Simulation summary

Task: estimate the r2SCAN, for the best-conducting or the mean polarisation result for ThCo2Si2 (space group I4/mmm) (remark: above a zero of ε1 at 1.59 eV that is too damped to count).
Answer: lowest plasmon energy for the most conductive or the average polarisation 16.64 eV

Q: What does r2SCAN+rVV10, for the best-conducting or the mean polarisation give for BaBi2Cd (space group I4/mmm)?
A: The lowest plasmon energy for the most conductive or the average polarisation is 11.31 eV.

Q: What does PBE, for the best-conducting or the mean polarisation give for BrCY (space group C2/m) (wavelength: 633, thickness: 10)?
A: The lowest plasmon energy for the most conductive or the average polarisation is 2.36 eV.

Task: estimate the r2SCAN, for the best-conducting or the mean polarisation result for AlB2-type B2Ca.
Answer: lowest plasmon energy for the most conductive or the average polarisation 3.62 eV

Task: estimate the r2SCAN+rVV10, for the best-conducting or the mean polarisation result for Ga2Li2Pt (space group R-3m).
Answer: lowest plasmon energy for the most conductive or the average polarisation 14.87 eV

Task: estimate the r2SCAN, for the best-conducting or the mean polarisation result for HfS2Tl (space group P6_3/mmc).
Answer: lowest plasmon energy for the most conductive or the average polarisation 15.68 eV

Task: estimate the r2SCAN, for the best-conducting or the mean polarisation result for RbKSn4 (space group Imm2) (remark: above a zero of ε1 at 0.65 eV that is too damped to count).
Answer: lowest plasmon energy for the most conductive or the average polarisation 11.05 eV

Task: estimate the r2SCAN+rVV10, for the best-conducting or the mean polarisation result for Bi3Sb3Sr2 (space group P4mm).
Answer: lowest plasmon energy for the most conductive or the average polarisation 14.32 eV

Q: What does r2SCAN, for the best-conducting or the mean polarisation give for InZrS2 (space group R-3m)?
A: The lowest plasmon energy for the most conductive or the average polarisation is 1.83 eV.

Task: estimate the PBEsol, for the best-conducting or the mean polarisation result for ScSiTi (space group P4/nmm) (wavelength: 633, thickness: 10).
Answer: lowest plasmon energy for the most conductive or the average polarisation 15.76 eV

Task: estimate the r2SCAN, for the best-conducting or the mean polarisation result for LuSeS (space group P4/nmm).
Answer: lowest plasmon energy for the most conductive or the average polarisation 2.60 eV

Q: What does r2SCAN, for the best-conducting or the mean polarisation give for YB6 (space group Pm-3m)?
A: The lowest plasmon energy for the most conductive or the average polarisation is 1.90 eV.

Q: What does r2SCAN+rVV10, for the best-conducting or the mean polarisation give for Ca2InN (space group Cmcm)?
A: The lowest plasmon energy for the most conductive or the average polarisation is 11.19 eV.

Task: estimate the r2SCAN+rVV10, for the best-conducting or the mean polarisation result for AuSeTe (space group P2/c).
Answer: lowest plasmon energy for the most conductive or the average polarisation 18.35 eV

Q: What does r2SCAN+rVV10, for the best-conducting or the mean polarisation give for F24In7Ta4 (space group P-1) (wavelength: 633, thickness: 10)?
A: The lowest plasmon energy for the most conductive or the average polarisation is 3.04 eV.

Q: What does PBEsol, for the best-conducting or the mean polarisation give for Ba2BiO6Pt (space group Fm-3m) (wavelength: 633, thickness: 200)?
A: The lowest plasmon energy for the most conductive or the average polarisation is 1.01 eV.

Task: estimate the r2SCAN+rVV10, for the best-conducting or the mean polarisation result for BeCl2Te (space group I-4m2).
Answer: lowest plasmon energy for the most conductive or the average polarisation 3.54 eV

Task: estimate the PBEsol, for the best-conducting or the mean polarisation result for CaLu3Pd4 (space group Im-3m) (wavelength: 633, thickness: 10).
Answer: lowest plasmon energy for the most conductive or the average polarisation 10.71 eV

Q: What does r2SCAN, for the best-conducting or the mean polarisation give for ordered PdIn0.5Al0.5 (space group P4/mmm)?
A: The lowest plasmon energy for the most conductive or the average polarisation is 14.59 eV.

Q: What does r2SCAN, for the best-conducting or the mean polarisation give for CIn2Pb5Zr2 (space group P-3m1)?
A: The lowest plasmon energy for the most conductive or the average polarisation is 13.01 eV.

Task: estimate the PBEsol, for the best-conducting or the mean polarisation result for Mg2Pd2Sn (space group R-3m) (wavelength: 633, thickness: 10) (remark: above a zero of ε1 at 2.23 eV that is too damped to count).
Answer: lowest plasmon energy for the most conductive or the average polarisation 13.46 eV

Task: estimate the r2SCAN+rVV10, for the best-conducting or the mean polarisation result for CuNaP (space group P6_3/mmc).
Answer: lowest plasmon energy for the most conductive or the average polarisation 2.48 eV

Task: estimate the PBEsol, for the best-conducting or the mean polarisation result for CCdMg6Ta2 (space group P-3m1) (wavelength: 532, thickness: 10).
Answer: lowest plasmon energy for the most conductive or the average polarisation 13.03 eV

Task: estimate the r2SCAN, for the best-conducting or the mean polarisation result for Mg4In4Sn (space group I4/mmm).
Answer: lowest plasmon energy for the most conductive or the average polarisation 11.95 eV

Task: estimate the r2SCAN, for the best-conducting or the mean polarisation result for KNb2O5 (space group Cmmm).
Answer: lowest plasmon energy for the most conductive or the average polarisation 1.97 eV

Q: What does r2SCAN, for the best-conducting or the mean polarisation give for BaPtSn3 (space group I4mm)?
A: The lowest plasmon energy for the most conductive or the average polarisation is 11.93 eV.

Task: estimate the r2SCAN, for the best-conducting or the mean polarisation result for Ba5Mg30P7 (space group P4/mmm) (remark: above a zero of ε1 at 3.45 eV that is too damped to count).
Answer: lowest plasmon energy for the most conductive or the average polarisation 11.52 eV

Task: estimate the r2SCAN, for the best-conducting or the mean polarisation result for Na6Pd2As (space group P-62m).
Answer: lowest plasmon energy for the most conductive or the average polarisation 5.66 eV

Task: estimate the PBE, for the best-conducting or the mean polarisation result for Au4Mg3Y (space group Im-3m) (wavelength: 633, thickness: 10).
Answer: lowest plasmon energy for the most conductive or the average polarisation 6.91 eV

Task: estimate the r2SCAN+rVV10, for the best-conducting or the mean polarisation result for GeHfSe (space group P4/nmm).
Answer: lowest plasmon energy for the most conductive or the average polarisation 20.40 eV

Q: What does PBEsol, for the best-conducting or the mean polarisation give for Al16Li6Pt7 (space group Fm-3m) (wavelength: 633, thickness: 10) (remark: above a zero of ε1 at 1.72 eV that is too damped to count)?
A: The lowest plasmon energy for the most conductive or the average polarisation is 16.75 eV.

Q: What does PBEsol, for the best-conducting or the mean polarisation give for Th3C2Te (space group P-3m1) (wavelength: 633, thickness: 10) (remark: above a zero of ε1 at 1.06 eV that is too damped to count)?
A: The lowest plasmon energy for the most conductive or the average polarisation is 14.77 eV.